First-principles data

ErZrBi (P4/nmm), at 1.5 GPa by DFT-PBEsol -> relative volume change -2.220 %
Ga$_2$AlN$_3$ (I$\bar{4}$m2), at 2.5 GPa by DFT-r2SCAN -> relative volume change -1.187 %
ZrNiGe (P4/nmm), at 10 GPa by DFT-r2SCAN -> relative volume change -5.563 %
HfWCSi (R3m), at 5 GPa by DFT-r2SCAN -> relative volume change -2.356 %
Al3BN2P2 (P-4m2), at 4 GPa by DFT-r2SCAN -> relative volume change -2.394 %
Ca$_4$Cu$_4$SbAs$_3$ (I4mm), at 20 GPa by DFT-r2SCAN -> relative volume change -17.78 %
Ti$_2$TaCu$_6$ (P6/mmm), at 6 GPa by DFT-r2SCAN -> relative volume change -3.373 %